First-principles data

compound & space group & method & elastic shear modulus [GPa] & Young's modulus [GPa] \\
\hline
A-type praseodymium(III) oxide & P-3m1 & DFT-r2SCAN & 46 & 123 \\